DFT results

With PET-OMat-S (machine-learned potential), we obtain for tetragonal Y3PdMg2 in P4/mmm a cell volume of 151.7 Å³ and a number of atoms in the cell of 6. With PBEsol, we obtain for trigonal RaSr2Pb6As6 in P-31m a volume of the unit cell of 460.0 Å³ and a number of atoms in the cell of 15. With PBE, we obtain for tetragonal ordered Ba0.25Sr0.75FI in I4mm a conventional cell volume of 739.5 Å³ and a number of atoms in the cell of 24. Calculations on monoclinic Ag4Au5Mn in P2/m with PBEsol (remark: not the ground state) yield a unit cell volume (Z = 1) of 165.9 Å³. Calculations on orthorhombic NbV5MoMn in Amm2 with r2SCAN yield a cell volume of 220.1 Å³, a number of atoms in the cell of 16 and a volume per atom of 13.76 Å³. With HSE06, we obtain for orthorhombic YNi2C2 in Fddd a volume of the unit cell of 453.5 Å³ and a number of atoms in the cell of 40. With r2SCAN+U, we obtain for spinel MgCo2O4 a unit cell volume of 529.2 Å³, a number of atoms in the cell of 56 and a volume per atom of 9.450 Å³. Calculations on Sr2Ag4BiSb3 in P-4m2 with r2SCAN+rVV10 yield a volume of the unit cell (10 atoms) of 262.4 Å³. With HSE06+D3, we obtain for C6H14N4O4S2 in P-1 a conventional cell volume (Z = 1) of 307.0 Å³. Calculations on cubic BaCa3Pd in Pm-3m with LDA yield a unit cell volume of 176.6 Å³ and a number of atoms in the cell of 5. With PET-OMat-S (machine-learned potential), we obtain for tetragonal CaPb4S5 in I4/m a volume of the conventional unit cell of 528.7 Å³, a number of formula units Z of 2 and a volume per atom of 26.43 Å³. Calculations on Li2NbVSe4 in P-6m2 with r2SCAN-L yield a volume of the conventional unit cell (Z = 1) of 140.6 Å³ and a volume per atom of 17.57 Å³. With PBEsol, we obtain for rocksaline MgMoN2 a unit cell volume of 76.44 Å³, a number of atoms in the cell of 8 and a volume per atom of 9.555 Å³. With r2SCAN, we obtain for orthorhombic Ga3AlPSb3 in Pmm2 a unit cell volume of 212.8 Å³ and a number of formula units Z of 1. Calculations on orthorhombic Ir6Zn3Al2Ga in Cmmm with r2SCAN+SOC yield a cell volume (Z = 2) of 324.1 Å³. With r2SCAN+rVV10, we obtain for orthorhombic K3Pd3H7 in Pmmm a cell volume V (13 atoms) of 171.3 Å³ and a volume per atom of 13.18 Å³. With r2SCAN+rVV10, we obtain for triclinic C20H16N6O8S2 in P-1 a cell volume V (Z = 1) of 507.0 Å³. Calculations on Sb2SeTe2 in R3m with vdW-DF-cx yield a cell volume V (hexagonal axes) of 464.1 Å³ and a number of formula units Z of 3. Calculations on rhombohedral Na4CuAs2 in R-3m with PBE yield a unit cell volume (hexagonal axes) of 552.1 Å³, a number of formula units Z of 3 and a volume per atom of 26.29 Å³. With rev-vdW-DF2, we obtain for trigonal As2Se3 in P-3m1 a cell volume V of 120.7 Å³ and a number of formula units Z of 1. Calculations on rhombohedral Mn2ZrSnO6 in R3 with LDA yield a conventional cell volume (hexagonal axes) of 342.1 Å³ and a number of atoms in the cell of 30. With r2SCAN, we obtain for cubic Mn3Ga in Fm-3m (remark: not the ground state) a cell volume V of 233.1 Å³, a number of formula units Z of 4 and a volume per atom of 14.57 Å³. With PBEsol, we obtain for high-temperature BaSiO3 a unit cell volume of 315.9 Å³ and a number of atoms in the cell of 20. With PBE, we obtain for orthorhombic MnGeO4 in Cmmm (remark: not the ground state) a unit cell volume (Z = 2) of 115.7 Å³.